Calculated properties

monoclinic InCuSSe (Cc, no. 9) | DFT (PBEsol) | Debye temperature (elastic) 253.9 K
RbIn3I4 (Cmmm) | DFT (PBEsol) | Debye temperature (elastic) 111.2 K
tetragonal Mg₂Cd₃SeTe₄ (I4̄m2, no. 119) | DFT (PBEsol) | Debye temperature (elastic) 173.1 K
monoclinic HfGeO₄ (C2/m, no. 12) | DFT (PBEsol) | Debye temperature (elastic) 318.3 K
monoclinic Lu₁₀PN (P2/m, no. 10) | DFT (PBEsol) | Debye temperature (elastic) 208.0 K
tetragonal Zn₃SeTe₂ (I4̄m2, no. 119) | DFT (PBEsol) | Debye temperature (elastic) 237.0 K
orthorhombic AlPt₂ (Pnma, no. 62) | HSE06 hybrid DFT | Debye temperature (elastic) 289.0 K
trigonal Al₂SrC₂ (P3̄m1, no. 164) | DFT-LDA | Debye temperature (elastic) 715.5 K